DFT results

1. ScInN₂ (space group Pmc2₁): r²SCAN net moment per formula unit 0.00 μB
2. Gd₃Cu₂AgO₆ (space group C2/m): GGA-PBEsol (remark: another spin order may be lower) net moment per formula unit 21.0 μB